Calculated properties

Within DFT-HSE06, the O 1s XPS peak of triclinic Sr₃Ga₄O₉ in P-1 is found to have an E_B measured from E_VBM of 526.70 eV.
Within DFT-HSE06, the Cd 3d5/2 XPS peak of orthorhombic Ag₂CdSiS₄ in Pmn2₁ is found to have an E_B measured from E_VBM of 402.20 eV.
Within DFT-r2SCAN, the N 1s XPS peak of tetragonal ZnCN₂ in I-42d (reference: TiN, in space group 225) is found to have an E_B measured from E_VBM of 396.95 eV, a BE shift of -0.22 eV, an initial-state contribution to the binding energy shift of -2.12 eV and a final-state relaxation component of ΔBE of 1.89 eV.
The Mn 2p3/2 XPS peak of monoclinic CuMnO₂ in C2/m was studied in DFT-HSE06, where its E_B measured from E_VBM equals 638.22 eV.
The V 2p XPS peak of zircon-type ScVO₄ (reference: vanadium, in space group 229) was studied in DFT-r2SCAN, where its E_B measured from E_VBM equals 514.28 eV, its BE shift equals 2.18 eV, its initial-state contribution to the binding energy shift equals 0.18 eV and its final-state relaxation component of ΔBE equals 2.00 eV.
Within r²SCAN+U, the Cr 2p3/2 XPS peak of rhombohedral Cr₂O₃ in R-3c is found to have an E_B measured from E_VBM of 576.90 eV.
The Ca 2p3/2 XPS peak of cubic Ca₆SnO₈ in Fm-3m was studied in DFT-HSE06, where its E_B measured from E_VBM equals 342.33 eV.
The Li 1s XPS peak of hexagonal LiNbO₂ in P6₃/mmc (reference: lithium, in space group 229) was studied in DFT-r2SCAN, where its E_B measured from E_VBM equals 55.61 eV, its BE shift equals 0.91 eV, its initial-state contribution to the binding energy shift equals -1.05 eV and its final-state relaxation component of ΔBE equals 1.96 eV.
The O 1s XPS peak of triclinic BiMnVO₅ in P-1 was studied in r²SCAN+U, where its E_B measured from E_VBM equals 529.12 eV.
The O 1s XPS peak of monoclinic NiWO₄ in P2/c was studied in r²SCAN+U, where its E_B measured from E_VBM equals 528.30 eV.
The Cd 3d5/2 core level of Cu2CdGeSe2S2 in C2 was studied in DFT-HSE06, where its E_B measured from E_VBM equals 402.45 eV.
The Li 1s core level of Li8N2Se in I41md (reference: lithium, in space group 229) was studied in DFT-r2SCAN, where its E_B measured from E_VBM equals 53.73 eV, its BE shift equals -0.97 eV, its initial-state contribution to the binding energy shift equals -2.36 eV and its final-state relaxation component of ΔBE equals 1.38 eV.
Within DFT-HSE06, the Te 3d5/2 XPS peak of rhombohedral ordered Sn₀.₁₂₅Ge₀.₈₇₅Te in R3m is found to have an E_B measured from E_VBM of 569.85 eV.
Within DFT-HSE06, the Bi 4f7/2 XPS peak of alpha-Bi₂Se₃ is found to have an E_B measured from E_VBM of 156.22 eV.
Within DFT-HSE06, the Ge 3d5/2 core level of stannite Cu2HgGeS4 in I-42m is found to have an E_B measured from E_VBM of 29.96 eV.
The S 2p3/2 core level of AgCu2AsS4 in I-42m was studied in DFT-HSE06, where its E_B measured from E_VBM equals 161.46 eV.